First-principles data

Crystal  Space group  Theory  Remark  Result
Ce5ThN6  C2/m  DFT-r2SCAN  -  spontaneous magnetization 0.22 T; spin polarization at the Fermi level 64 %
ML HfSe2/Ga (010)  -  r2SCAN+rVV10 with HSE06 band edges  this method failed a lab check: a barrier's change between two contacts, against spectra  φBn 0.219 eV; φBp 0.917 eV